Calculated properties

According to r2SCAN, the (010) facet of Ca<sub>2</sub>IrO<sub>4</sub> (Cmmm) (terminated by a half-occupied layer of IrO<sub>2</sub>, with O beneath) has a surface energy σ of 1.15 J m-2.

According to r2SCAN, the (010) facet of Ag<sub>2</sub>Cu<sub>2</sub>TeO<sub>6</sub> (C2/m) (4.4 Å slab) (remark: not the ground state) has a surface energy σ of 0.90 J m-2.